When ordered Cs0.5K0.5FeI4 [C2/m] is calculated with r2SCAN+U+rVV10, the V/N is 45.3 Å^3/atom.
We ran r2SCAN+rVV10 on thallium aluminum oxide (TlAlO3) [Pnma] and found that its crystallographic density D_x is 9.05 g/cc, its formation energy ΔE_cp relative to the most competing phases is 29 meV atom⁻¹ and its cohesive energy is 5.01 eV atom⁻¹.
We ran r2SCAN on ZnGeN2 [P2_1/c] (T = 300 K) and found that its frequency below which phonons contribute 50% of κ_L is 61 cm-1 and its frequency below which phonons contribute 90% of κ_L is 123 cm-1.
We ran r2SCAN+rVV10 on potassium thallium plutonium bromide (KTlPuBr6) [P-31c] and found that its energy above the ground-state hull is 50 meV atom⁻¹, its cohesive energy is 3.29 eV atom⁻¹, its crystallographic density D_x is 4.71 g/cc and its spin-orbit-corrected formation energy per atom is -1.518 eV atom⁻¹.